DFT results

Li2TaNbO6 in No. 5 by MACE-MPA-0 (machine-learned potential) -> volume of the unit cell 252.9 Å³, number of formula units Z 2
V4Ni in No. 12 by DFT-HSE06 -> cell volume (Z = 2) 124.3 Å³, volume per atom 12.43 Å³
Ag2CdSnSe4 in I-42m by DFT-r2SCAN -> unit cell volume 448.5 Å³, number of formula units Z 2
Gd2Cd3Bi4 in No. 64 by PBE+U -> conventional cell volume (Z = 4) 1059 Å³
In2LaPt in Cmcm by DFT-PBEsol -> unit-cell volume 367.9 Å³, number of atoms in the cell 16
MgHg4O5 in No. 87 by DFT-r2SCAN -> cell volume V 275.9 Å³, number of formula units Z 2
H4CuO2Cl2 in C2/m by DFT-r2SCAN (remark: not the ground state; doubtful) -> volume of the unit cell (18 atoms) 220.6 Å³
BaMg3Ga2Ge2O10ClF in No. 4 by DFT-r2SCAN -> cell volume (40 atoms) 538.0 Å³
Ag4CdFe2SnO8 in No. 1 by DFT-r2SCAN -> cell volume (Z = 1) 238.9 Å³, volume per atom 14.93 Å³
LuScMn2Fe2C4 in No. 5 by DFT-PBEsol -> unit cell volume (Z = 2) 210.4 Å³
Ti2BiSb in No. 4 by PET-MAD-S 1.6 (machine-learned potential) -> conventional cell volume (Z = 2) 166.4 Å³, volume per atom 20.81 Å³
PtCoCu2 in I-4m2 by DFT-HSE06 (remark: doubtful) -> volume of the unit cell (8 atoms) 105.1 Å³, volume per atom 13.14 Å³
Sc4FeZn3 in No. 123 by HSEsol -> unit cell volume (8 atoms) 138.4 Å³
cubic perovskite lanthanum aluminum oxide by MACE-MPA-0 (machine-learned potential) -> conventional cell volume 55.51 Å³, number of atoms in the cell 5
InSc3Ag2 in No. 123 by DFT (LDA) -> unit cell volume 116.7 Å³, number of atoms in the cell 6, volume per atom 19.45 Å³
Ta2Nb3Hg in Cmmm by MACE-MPA-0 (machine-learned potential) -> volume of the conventional unit cell (Z = 2) 222.7 Å³